First-principles data

Ta2NiS4 [P-3m1] / r2SCAN+rVV10 / formation energy -1.05 eV/atom
LiS6Y5 [No. 12] / r²SCAN / formation energy -2.24 eV/atom
GeSc2Te [No. 166] / r2SCAN+rVV10 / formation energy -1.20 eV/atom
PtSbSr [No. 194] / rVV10 (remark: doubtful: it includes the strain energy of another functional's geometry) / formation energy -0.89 eV/atom
Ca2PtGa [R3m] / r2SCAN+rVV10 / formation energy -0.72 eV/atom
AsGaIn3N3 [No. 156] / PET-MAD-S 1.6 (machine-learned potential) / formation energy -0.07 eV/atom
YCoNiB2 [I-4m2] / r²SCAN / formation energy -0.52 eV/atom
Cu2MgS4Si [No. 82] / HSE / formation energy -0.85 eV/atom